First-principles data

K2 P3 (space group Fddd, No. 70) by r2SCAN+rVV10 -> volume of the unit cell (80 atoms) 2242 Å³
O6 Si2 Sn1 (space group C2, No. 5) by rigid-ion Morse (force field) -> volume of the unit cell 266.8 Å³, number of formula units Z 2, volume per atom 14.82 Å³
C1 Ge6 Sn3 (space group R3m, No. 160) by PET-OMAD-S (machine-learned potential) -> volume of the conventional unit cell (hexagonal axes, 30 atoms) 712.2 Å³, volume per atom 23.74 Å³
BaBeSi2Te6 (space group C2) by HSEsol -> unit cell volume (Z = 2) 674.4 Å³
Hg2O (space group C2221) by r2SCAN+rVV10 -> unit cell volume 229.3 Å³, number of atoms in the cell 12
Ga1 N6 Sc4 Y1 (space group Cm, No. 8) by r2SCAN+rVV10 -> unit cell volume (24 atoms) 281.4 Å³, volume per atom 11.72 Å³
Al6 Ru1 Ti1 (space group P4/mmm, No. 123) by rMS-RPBEl -> unit-cell volume (8 atoms) 121.3 Å³
Ba3Si4C2 (space group Ibam) by r2SCAN meta-GGA -> conventional cell volume 966.6 Å³, number of formula units Z 4
Ge1 Si2 (space group P63/mmc, No. 194) by r2SCAN meta-GGA -> unit cell volume (6 atoms) 96.66 Å³, volume per atom 16.11 Å³
Cu4 Li1 S4 (space group P-3m1, No. 164) by PET-OMat-S (machine-learned potential) -> unit-cell volume (9 atoms) 145.2 Å³, volume per atom 16.13 Å³
Br4 Cu1 K2 (space group P4/mmm, No. 123) by DFT-LDA -> unit cell volume (Z = 1) 204.4 Å³, volume per atom 29.20 Å³
Ga1 N1 Sn3 (space group Cmcm, No. 63) by r2SCAN meta-GGA -> cell volume V (20 atoms) 414.9 Å³, volume per atom 20.75 Å³
As3 Ca4 K4 P1 (space group I4mm, No. 107) by r2SCAN meta-GGA -> volume of the conventional unit cell 790.0 Å³, number of formula units Z 2
Al3 N6 Pm8 (space group P-3m1, No. 164) by r2SCAN meta-GGA -> unit cell volume (34 atoms) 632.7 Å³
Cs2 La2 S1 Se3 (space group P3m1, No. 156) by OFR2 -> unit cell volume (8 atoms) 271.8 Å³
P2 Rh3 Sr1 (space group C2/m, No. 12) by GGA-PBEsol -> unit-cell volume 567.4 Å³, number of atoms in the cell 36, volume per atom 15.76 Å³